DFT results

| Crystal | Space group | Case | Method | Remark | Result |
|---|---|---|---|---|---|
| rubidium scandium uranium telluride (Rb₃Sc₂UTe₆) | No. 12 | - | r2SCAN+rVV10 | - | n-type DOS effective mass 0.96 m_0; electron effective density of states (Nc) at 300 K 2.4e+19 per cm³; energy separation to the next conduction band of the same spin 0.10 eV; energy of the opposite-spin conduction band minimum above the CBM 0.13 eV; valence-band hole effective mass 4.3 m_0; valence band DOS mass 4.3 m_0 |
| UMnAsN | No. 129 | - | r2SCAN | - | average Bader volume per U atom 18.6 Å³; average Bader volume per Mn atom 13.1 Å³; average Bader volume per As atom 25.1 Å³; average Bader volume per N atom 11.9 Å³ |
| C₉H₁₁NO₅S | No. 4 | - | HSE06 | - | theoretical bandgap energy 5.42 eV |
| yttrium ruthenium gallium silicide (Y₃RuGa₃Si₂) | No. 189 | - | r2SCAN | - | ε″ (interband, 3 eV) 23; ε″ (interband, 5 eV) 10 |
| lithium niobite | No. 160 | - | r2SCAN | - | effective hole mass parallel to the ab plane 0.58 m_0; hole effective mass along [001] 1.4 m_0 |
| uranium gold silicide (UAuSi) | No. 187 | - | r2SCAN | - | imaginary relative permittivity (2nk) at 633 nm 20 |
| Ca2MgZn3 | P63/mmc | - | r2SCAN | - | zz component of the Ca electric-field-gradient tensor in its principal axis system 0.87 ×10²¹ V/m²; EFG asymmetry (Ca) 0.00; Ca quadrupolar coupling constant CQ (absolute value) 0.855 MHz; Ca NQR frequency ν_NQR (highest line) 0.183 MHz; zz component of the Mg electric-field-gradient tensor in its principal axis system -0.14 ×10²¹ V/m²; EFG asymmetry (Mg) 0.00 |
| TlP5 | Pmc21 | holes | r2SCAN+SOC | The undoped crystal's own electrons and holes change the coefficient by 10 μV/K or more up to 10¹⁸ per cm³ at 900 K, and the second set's often at heavier doping and lower temperature too. Those values hang on the gap, and on giving electrons and holes the same relaxation time. r2SCAN usually makes a gap too narrow. HSE06 gives these bands a gap of 1.67 eV | thermopower at 600 K for a doping level of 1e+18 cm⁻³ 725 μV/K; thermopower at 600 K for a doping level of 1e+19 cm⁻³ 526 μV/K; thermopower at 600 K for a doping level of 1e+20 cm⁻³ 330 μV/K; thermopower at 600 K for a doping level of 1e+21 cm⁻³ 147 μV/K |
| thallium iron selenide (TlFeSe₂) | No. 12 | - | r2SCAN+rVV10 and HSE06 | - | frequency of the strongest IR mode 246 1/cm; intensity of the strongest infrared line 166 km/mol; total intensity of the IR-active modes 447 km/mol; frequency of the highest polar LO mode 300 1/cm |
| CrTaO4 | I41md | - | Boltzmann equation in r2SCAN | without scattering by spins | ratio of maximum to minimum directional lattice thermal conductivity at 300 K from the Boltzmann transport equation with the r2SCAN functional 1.15; r2SCAN BTE phonon thermal conductivity κph in the direction of poorest heat conduction at 300 K 14.69 W m-1 K-1; orientation-averaged phonon thermal conductivity at 300 K from r²SCAN Boltzmann transport calculations 15.42 W m-1 K-1 |
| tantalum cobalt aluminum antimonide (Ta₂Co₂AlSb) | No. 122 | - | r2SCAN shifted to the HSE06 gap | - | theoretical energy difference ΔE (absorption onset minus band gap) 0.30 eV; direct absorption onset at α = 10 μm⁻¹ 2.04 eV; direct optical absorption coefficient α at λ = 589 nm 13 per μm; theoretical maximum power conversion efficiency of a 0.5 μm thick solar cell from direct absorption 25.2 % |
| BeAg2SnS4 | I-4 | - | PET-MAD-S 1.6 (machine-learned potential) | without LO-TO splitting | highest-frequency Γ mode without LO–TO splitting 520 1/cm |